Calculated properties

LaPd3 (110) [Pm-3m] grown on La2O3 (110) [Ia-3]
functional: r2SCAN+rVV10
remark: this method failed a lab check: work of separation
work of separation: 1.76 J/m²